## calcium zirconium oxide (Imma, No. 74)
SevenNet-l3i5 (machine-learned potential) results
unit cell volume (Z = 4): 270.9 Å³
volume per atom: 13.55 Å³

## TiIrCdAl (F-43m, No. 216)
PBEsol results
unit cell volume (16 atoms): 248.2 Å³
volume per atom: 15.51 Å³

## Ag2PdO2 (Immm, No. 71)
rVV10 results
unit cell volume: 142.7 Å³
number of formula units Z: 2

## Li2ClI (R-3m, No. 166)
PET-OMat-S (machine-learned potential) results
unit cell volume (hexagonal axes): 266.0 Å³
number of formula units Z: 3

## KEuSi (Cmcm)
r2SCAN+rVV10 results
unit cell volume (12 atoms): 455.8 Å³

## La2GeSi (Amm2, No. 38)
PET-OMAD-S (machine-learned potential) results
unit cell volume: 205.3 Å³
number of formula units Z: 2

## Fe5Co2Ni3 (P2/m, No. 10)
PET-OMat-S (machine-learned potential) results
unit cell volume (10 atoms): 112.2 Å³

## SnMoS4 (R3m, No. 160)
HSE06+D3(BJ) results
unit cell volume (hexagonal axes, 18 atoms): 339.2 Å³

## Cr3Te2Se2 (C2/m)
r²SCAN results
unit cell volume: 320.0 Å³
number of atoms in the cell: 14
volume per atom: 22.85 Å³

## GaBi2 (I4/mmm)
MACE-MPA-0 (machine-learned potential) results
unit cell volume (Z = 2): 165.3 Å³
volume per atom: 27.55 Å³

## Na3(BH4)2 (R-3m)
r2SCAN+rVV10 results
unit cell volume (hexagonal axes, Z = 3): 457.5 Å³
volume per atom: 11.73 Å³

## Co3Ag3Sn2 (Pmm2, No. 25)
PBE results
unit cell volume: 132.8 Å³
number of atoms in the cell: 8

## LuNiSiN (P4/nmm, No. 129)
PET-OMAD-S (machine-learned potential) results
unit cell volume (8 atoms): 102.5 Å³

## Fe2CoNi3 (P2/m, No. 10)
HSE06 results
remark: doubtful: the cell isn't fully relaxed
unit cell volume: 69.28 Å³
number of formula units Z: 1

## K2NaInAs2 (Ibam, No. 72)
r2SCAN+D3(BJ) results
unit cell volume (Z = 4): 682.6 Å³

## Co5PtCu (I4mm, No. 107)
PBEsol results
unit cell volume (14 atoms): 158.7 Å³

## WMoO6 (P21/m)
SevenNet-0 (machine-learned potential) results
unit cell volume (16 atoms): 232.6 Å³
volume per atom: 14.54 Å³

## V3Rh (Pm-3n, No. 223)
PBEsol results
unit cell volume (Z = 2): 105.1 Å³

## GaYN2 (P-4m2, No. 115)
r²SCAN results
unit cell volume (4 atoms): 58.46 Å³

## TaVCo (Ima2)
MACE-MPA-0 (machine-learned potential) results
unit cell volume (Z = 4): 170.8 Å³

## rock-salt zinc(II) oxide (Fm-3m, No. 225)
HSE06 results
unit cell volume: 78.10 Å³
number of formula units Z: 4

## RbCu2VS4 (Ama2)
revPBE+D3 results
unit cell volume (32 atoms): 685.4 Å³
volume per atom: 21.42 Å³

## zinc metasilicate (R3m, No. 160)
rev-vdW-DF2 results
unit cell volume (hexagonal axes): 159.4 Å³
number of atoms in the cell: 15

## NbVSe5 (Pmn21)
PBE results
unit cell volume: 412.9 Å³
number of atoms in the cell: 14

## PtTe (R-3m, No. 166)
PBEsol results
unit cell volume (hexagonal axes, 12 atoms): 269.9 Å³

## zinc-blende mercuric sulfide
PBEsol results
unit cell volume: 203.8 Å³
number of atoms in the cell: 8

## rutile cupric fluoride (P4_2/mnm, No. 136)
HSE06 results
unit cell volume (Z = 2): 68.01 Å³
volume per atom: 11.33 Å³

## Mn3ReNi8In4 (Pm-3m, No. 221)
PBE results
unit cell volume (Z = 1): 224.0 Å³

## HfAgAu2 (Fm-3m)
r²SCAN results
unit cell volume: 289.6 Å³
number of atoms in the cell: 16

## Al2InGaNSb3 (Amm2)
PBEsol results
unit cell volume (16 atoms): 431.5 Å³

## Cu5O(PO4)3 (P2_1/m, No. 11)
r²SCAN results
unit cell volume (42 atoms): 487.2 Å³

## Zr3TaN4 (Pm-3m)
r²SCAN results
unit cell volume: 93.28 Å³
number of formula units Z: 1